Calculations on NbNi$_6$Ge$_6$ [P6/mmm] with DFT (r2SCAN) yield a unit cell volume (Z = 1) of 168.4 Å³.

With DFT (r2SCAN), we obtain for PaSn$_2$O$_4$Cl [P4/mmm] a conventional cell volume (8 atoms) of 131.0 Å³ and a volume per atom of 16.38 Å³.

With DFT (r2SCAN), we obtain for NbRu$_5$Si$_4$ [P4/mmm] a volume of the conventional unit cell of 130.1 Å³ and a number of atoms in the cell of 10.

With DFT (r2SCAN), we obtain for NaAsSe2 [Cc] a volume of the conventional unit cell (16 atoms) of 429.1 Å³ and a volume per atom of 26.82 Å³.

With DFT (r2SCAN), we obtain for Zr3Nb2Ge3 [P63/mcm] a unit cell volume of 297.6 Å³ and a number of formula units Z of 2.

Calculations on SnTaF$_7$ [P2$_1$/m] with DFT (r2SCAN) yield a unit cell volume of 247.0 Å³, a number of atoms in the cell of 18 and a volume per atom of 13.72 Å³.

With MACE-MPA-0 (machine-learned potential), we obtain for Ti$_2$NiSn [Ama2] a unit cell volume of 262.2 Å³ and a number of formula units Z of 4.

Calculations on HfCl$_4$ [P2/c] with SevenNet-l3i5+D3(BJ) (machine-learned potential) yield a unit-cell volume of 273.0 Å³ and a number of formula units Z of 2.

Calculations on HfZrS$_4$ [C2/m] with DFT-LDA yield a unit-cell volume of 250.3 Å³ and a number of formula units Z of 2.

Calculations on TaNbSi$_2$ [R$\bar{3}$m] with DFT (r2SCAN) yield a cell volume V (hexagonal axes) of 203.0 Å³ and a number of atoms in the cell of 12.

Calculations on HfTa$_2$ [Fd$\bar{3}$m] with DFT (PBEsol) yield a volume of the conventional unit cell (24 atoms) of 464.9 Å³.

Calculations on HP3-SiS$_2$ with PET-OMat-S (machine-learned potential) yield a unit cell volume (Z = 4) of 279.3 Å³ and a volume per atom of 23.28 Å³.

Calculations on Hf$_2$ZrNi [Pnma] with DFT (r2SCAN) yield a unit-cell volume (16 atoms) of 312.8 Å³.

Calculations on MgCdSe$_2$ [I$\bar{4}$2d] with r²SCANh yield a unit cell volume (16 atoms) of 437.3 Å³ and a volume per atom of 27.33 Å³.

With CAM-B3LYP, we obtain for CdHg$_6$SeS$_6$ [Imm2] a unit cell volume of 744.4 Å³ and a number of atoms in the cell of 28.

With DFT (r2SCAN), we obtain for Zr$_3$Ir$_2$Cu [Cmmm] a conventional cell volume of 211.6 Å³ and a number of formula units Z of 2.